Calculated properties

We ran r2SCAN+rVV10 on C8H5ClO3 (P21/c) and found that its conventional cell volume (Z = 4) is 693.6 Å³.
When monoclinic GeMg₂O₆Sn (Cm) is calculated with PET-OMat-S (machine-learned potential), the conventional cell volume is 244.9 Å³ and the number of formula units Z is 2.
When Rb2KThF8 (I-4m2) is calculated with r²SCAN, the conventional cell volume (24 atoms) is 471.8 Å³ and the volume per atom is 19.66 Å³.
We ran rev-vdW-DF2 on trigonal C₃PbSi₃Sn (P3m1) and found that its conventional cell volume is 122.1 Å³ and its number of atoms in the cell is 8.